First-principles data

Crystal	Space group	Theory	Result
Hg₂SeS	P4̄m2	AM05	unit-cell volume 109.9 Å³; number of formula units Z 1
AgTlPo	Pnma	r²SCAN+rVV10	unit-cell volume 352.0 Å³; number of formula units Z 4; volume per atom 29.33 Å³
BaZnAsF	P4/nmm	PBEsol	unit-cell volume 165.4 Å³; number of formula units Z 2
Sc₂GeSe	I4₁/amd	r2SCAN	unit-cell volume (16 atoms) 332.2 Å³
Cs₃Rb₃Au₄I₂ (cesium rubidium gold iodide)	C2/m	MS1	unit-cell volume 1235 Å³; number of formula units Z 2
HfSiC2	P-6m2	rev-vdW-DF2	unit-cell volume (4 atoms) 52.23 Å³
PtGa₂SiS₆	C2/m	r²SCAN+rVV10	unit-cell volume 784.8 Å³; number of atoms in the cell 40
intermetallic Fe₅Ni	R3̄m	MACE-MPA-0 (machine-learned potential)	unit-cell volume (hexagonal axes, 18 atoms) 247.4 Å³